crystal & space group & theory & remark & result \\
\hline
LuCrB4 & Cmmm & r2SCAN & - & calculated density 8.006 g/cm^3; average nearest-neighbour interatomic distance 1.954 Å; lattice constant a 7.172 Å; length of lattice vector b 9.241 Å; length of lattice vector c 3.382 Å; average distance from the Lu site to its 14 nearest neighbors 2.645 Å \\
amorphous Si68Al20Y12 oxide & - & r²SCAN+rVV10 & a learned potential made the glass & mass density (ρ) 2.772 g/cm^3; E-modulus 81.664 GPa; average cation CN 4.316; average nearest-neighbor bond length 1.778 Å; formation energy -3.101 eV per atom \\
MoGa2O6 & P2/c & r2SCAN & - & calculated density 5.46 g/cm^3; signed distance to the hull of all other phases (positive above) 64 meV atom⁻¹; atomization energy per atom 5.17 eV per atom \\
non-crystalline Ge0.26Si0.05Se0.69 & - & r²SCAN+rVV10 & a learned potential made the glass & mass density (ρ) 4.004 g/cm^3; E-modulus 14.547 GPa; ⟨CN⟩ 2.623; average nearest-neighbor bond length 2.365 Å; formation energy -0.213 eV per atom \\
non-crystalline Ge0.06As0.14Sb0.16S0.64 & - & r²SCAN+rVV10 & a learned potential made the glass & mass density (ρ) 3.383 g/cm^3; E-modulus 18.2 GPa; ⟨CN⟩ 2.47; average nearest-neighbor bond length 2.351 Å; formation energy -0.154 eV per atom \\
SrRu2SiBi2 & P4/nmm & r2SCAN & - & calculated density 9.12 g/cm^3; signed distance to the hull of all other phases (positive above) 156 meV atom⁻¹; atomization energy per atom 4.35 eV per atom; electronic density of states at the Fermi level N(E_F) 0.63 per eV per atom \\
Tl2Ni2O7 & Fd-3m & r²SCAN+U & - & calculated density 9.04 g/cm^3 \\
non-crystalline Sn0.12Ge0.16Se0.72 & - & r²SCAN+rVV10 & a learned potential made the glass & mass density (ρ) 4.41 g/cm^3 \\
Re2W6Cr3 & C2/m & r2SCAN & - & calculated density 16.84 g/cm^3; average nearest-neighbour interatomic distance 2.634 Å; lattice constant a 27.68 Å; length of lattice vector b 4.338 Å; length of lattice vector c 2.685 Å; lattice angle β of the conventional cell 93.82 deg \\
Os17Zr54 & Immm & r2SCAN & - & calculated density 9.22 g/cm^3; signed distance to the hull of all other phases (positive above) 21 meV atom⁻¹; atomization energy per atom 6.55 eV per atom; electronic density of states at the Fermi level N(E_F) 0.82 per eV per atom \\
BeCN2 & Amm2 & r²SCAN+rVV10 & - & calculated density 2.24 g/cm^3; signed distance to the hull of all other phases (positive above) 116 meV atom⁻¹; atomization energy per atom 5.82 eV per atom \\
LaZnSbS & R-3m & r²SCAN+rVV10 & - & calculated density 5.59 g/cm^3 \\
non-crystalline Si0.76Y0.24O1.88 & - & a learned potential & - & mass density (ρ) 2.868 g/cm^3; number density 68.381 atoms/nm³; average cation coordination 4.522 \\
non-crystalline Si0.78Ta0.22O2.11 & - & a learned potential & - & mass density (ρ) 3.267 g/cm^3; number density 64.121 atoms/nm³; average cation coordination 4.243 \\
InTlO2 & R-3m & r2SCAN & - & calculated density 9.396 g/cm^3; average nearest-neighbour interatomic distance 2.381 Å; lattice constant a 3.335 Å; length of lattice vector c 19.34 Å; average distance from the Tl site to its 6 nearest neighbors 2.859 Å \\
CrHfAs & Pnma & r2SCAN & - & calculated density 10.36 g/cm^3; atomization energy per atom 4.93 eV per atom; electronic density of states at the Fermi level N(E_F) 0.258 per eV per atom \\